TiP2 (titanium diphosphide) (space group Pnma) (metal: Li) was studied in DFT (r2SCAN), where its onset voltage of reduction relative to lithium equals 1.47 V and its first-step Li uptake capacity equals 67 mAh/g.

PaTaO5 (space group C2/c) (metal: Li) was studied in r2SCAN+rVV10, where its onset voltage of reduction relative to lithium equals 2.14 V and its first-step Li uptake capacity equals 19 mAh/g.